{"formula": "Hf2Zr2C3N", "sg": "R3m", "case": "neutral C-site vacancy (next to 3 Hf and 3 Zr), 32-atom cell", "xc": "PBE", "DOS within ~0.4 eV of E_F [states/eV per atom]": 0.222}